Computed values

1. barium monotelluride [No. 216]: DFT (r2SCAN) magnetic moment per formula unit 0.00 μB
2. Rb2CuBr2Cl2 [Cmce]: r2SCAN+rVV10 magnetic moment per formula unit 0.00 μB
3. NaVN2 [No. 122]: HSEsol magnetic moment per formula unit 0.00 μB
4. La2Pd11Ga3Th4O10 [No. 139]: DFT (r2SCAN) magnetic moment per formula unit 0.00 μB